When CeCoAl4 (Pmma, No. 51) is calculated with DFT (r2SCAN), the magnetic polarization J is 0.12 T.

We ran r2SCAN+rVV10 on Rb3Ac3PuS8 (R-3m) and found that its magnetic polarization J is 0.093 T.

When HfRhIn (P-62m, No. 189) is calculated with DFT (r2SCAN), the magnetic polarization J is 0.018 T and the degree of spin polarisation at the Fermi energy is 4 %.

We ran DFT (r2SCAN) on Ca7In2Ga (C2/c) and found that its magnetic polarization J is 0.032 T and its degree of spin polarisation at the Fermi energy is -63 %.

We ran r2SCAN+U on MnMoF6 (R-3, No. 148) and found that its magnetic polarization J is 0.31 T.

We ran DFT (r2SCAN) on NbSeBr (R3m, No. 160) and found that its magnetic polarization J is 0.080 T.

When Sr6Rh2Sn (Immm, No. 71) is calculated with DFT (r2SCAN), the magnetic polarization J is 0.044 T and the degree of spin polarisation at the Fermi energy is -43 %.

We ran DFT (r2SCAN) on V8Rh (I4/mmm, No. 139) and found that its magnetic polarization J is 0.040 T and its degree of spin polarisation at the Fermi energy is -9 %.